Computed values

crystal & space group & functional & remark & K/μ & vl [km/s] & transverse speed of sound [km/s] & average speed of sound [km/s] & T_Debye [K] & minimum lattice thermal conductivity [W/m-K] \\
\hline
Ca2TeSe & R-3m & r²SCAN+rVV10 & - & 1.48 & 4.65 & 2.77 & 3.07 & 298 & 0.60 \\
AgPSe & Pnma & r²SCAN & - & 3.98 & 3.66 & 1.59 & 1.80 & 188 & 0.47 \\
CrSeS & P3̄m1 & r²SCAN+rVV10 & - & 1.82 & 3.76 & 2.12 & 2.36 & 265 & 0.63 \\
Zr₃RhIr₂Zn₃ & P6̄2m & r²SCAN & metallic, and in good metals electrons carry most of the heat & 3.31 & 4.63 & 2.15 & 2.42 & 282 & 0.76 \\
NbNi₄Ir & F4̄3m & r²SCAN & metallic, and in good metals electrons carry most of the heat & 1.95 & 6.07 & 3.35 & 3.73 & 485 & 1.4 \\
ScZr₃Zn₄ & P4/mmm & r²SCAN & metallic, and in good metals electrons carry most of the heat & 2.22 & 5.06 & 2.69 & 3.00 & 339 & 0.83 \\
lead zirconate titanate 50/50 & R3m & r²SCAN & - & 3.93 & 4.67 & 2.04 & 2.30 & 287 & 0.86 \\
VCoPd & C2/m & r²SCAN & metallic, and in good metals electrons carry most of the heat & 2.67 & 5.74 & 2.87 & 3.22 & 409 & 1.2 \\